Calculated properties

When wurtzite BN (+1.5% shear strain between [11-20] and [0001]) is calculated with revPBE, the hole mass (harmonic mean over directions) is 0.696 m_e, the energy relative to the unstrained cell is 1.396 meV/atom and the shear stress is 4.991 GPa.
When CsAu [Pm-3m, #221] (-3.6% uniaxial strain along [001], other dimensions held) is calculated with GGA-PBEsol, the hole mass (harmonic mean over directions) is 0.117 m_e, the energy relative to the unstrained cell is 3.451 meV/atom and the uniaxial stress, positive in tension is -0.838 GPa.
When 3R-AgInO2 (+3.6% biaxial strain in the (0001) plane, other dimensions held) is calculated with GLLB-SC (remark: doubtful), the hole mass (harmonic mean over directions) is 1.869 m_e.
Experimentally, unstrained ZnTe (F-43m) has a shear modulus of 23.5 GPa, a Young's modulus of 61.1 GPa and a Poisson's ratio of 0.3. Experimentally, unstrained ZnTe (zincblende, F-43m) has a hole mass of 0.68 m_e (300 K). We ran GGA-PBEsol on ZnTe (+3% uniaxial strain along [111]) and found that its hole mass (harmonic mean over directions) is 0.181 m_e, its shear modulus (Hill average) is 23.89 GPa, its Young's modulus (Hill average) is 61.34 GPa, its energy relative to the unstrained cell is 5.258 meV/atom and its Poisson's ratio (Hill average) is 0.284.
We ran WC on zinc-blende BP (-1.5% biaxial strain in the (111) plane) and found that its hole mass (harmonic mean over directions) is 0.288 m_e.
We ran GFN1-xTB (tight binding) on SnSi4C5 [R3m, #160] (+2% biaxial strain in the (10-10) plane) and found that its hole mass (harmonic mean over directions) is 1.004 m_e, its energy relative to the unstrained cell is 12.09 meV/atom and its mean in-plane stress, positive in tension is 8.086 GPa.
When AlBNP [P3m1] (+1% uniaxial strain along [11-20], other dimensions held) is calculated with GGA-PBE, the hole mass (harmonic mean over directions) is 0.396 m_e, the energy relative to the unstrained cell is 1.234 meV/atom and the uniaxial stress, positive in tension is 3.518 GPa.
We ran LDA on ThCr2Si2-type BaCu2S2 (remark: doubtful) and found that its hole mass (harmonic mean over directions) is 0.325 m_e.
We ran RPBE on LaYSc2O6 [P4/mmm] (remark: doubtful) and found that its hole mass (harmonic mean over directions) is 0.728 m_e.